MnIr8 (space group I4/mmm) by r²SCAN+rVV10 => V/N 14 Å³ per atom
rock-salt MgSe (space group Fm-3m) by HSE06 with spin-orbit coupling where it matters, at 300 K => HSE06 electron DOS mass 0.62 mₑ
NaYP2O7 (space group P21) by r²SCAN => highest e31,f under substrate clamping 0.41 C/m2, maximum thin-film energy harvesting figure of merit 2.5 GPa
Ca2BiSbO6 (space group R3) by r²SCAN => average on-site IFC (Ca) 133 N/m, average on-site IFC (Bi) 196 N/m, average on-site IFC (Sb) 527 N/m, average on-site IFC (O) 161 N/m
substitutional Sb on Ge or Si sites at the Ge/Si(001) interface, 1.69×10¹⁴ cm⁻² by r²SCAN => interface segregation energy E_seg with respect to bulk Si 0.04 eV, interface segregation energy E_seg with respect to bulk Ge -0.16 eV, solute energy difference (germanium interior minus silicon interior) 0.20 eV
RaLaMgRuO6 (space group I-4) by r²SCAN => formation energy relative to the convex hull 48 meV per atom, cohesion energy 5.63 eV per atom, density ρ 7.50 g/cm^3, ΔHf (incl. SOC) -2.582 eV per atom
Pt2TiSn (space group Cmcm) by r²SCAN => average QTAIM charge of Pt -1.18 e, average QTAIM charge of Ti 1.64 e, average QTAIM charge of Sn 0.72 e
Cs2TlRhF6 (space group Fm-3m) by r²SCAN+SOC => valence-band split-off energy 0.24 eV, valence-band spin splitting 0.00 meV, VB spin-splitting coefficient α 0.00 eV Å, spin splitting of the conduction band 0.00 meV, k-linear conduction-band spin-splitting coefficient 0.00 eV Å
PtCu5Al4 (space group P3m1), under biaxial strain of -3.6% in the (0001) plane by SevenNet-l3i5 (machine-learned potential) => energy difference ΔE with respect to the unstrained lattice 31.15 meV per atom, direction-averaged in-plane stress σip (positive for tension) -11.18 GPa
KIrGe (space group P4/nmm) by r²SCAN => Ir–Ge nearest-neighbor distance 2.46 angstrom, K–Ge nearest-neighbor distance 3.31 angstrom
LaSc5Al4 (space group P4/mmm) by r²SCAN => reflectivity for light of wavelength 450 nm 58 %, reflectivity for light of wavelength 550 nm 62 %, reflectivity for light of wavelength 633 nm 62 %, reflectivity for light of wavelength 650 nm 62 %
C18H48Ge5 (space group R3) by r²SCAN+rVV10 => C–H nearest-neighbor distance 1.09 angstrom, Ge–C nearest-neighbor distance 1.96 angstrom, Ge–Ge nearest-neighbor distance 2.43 angstrom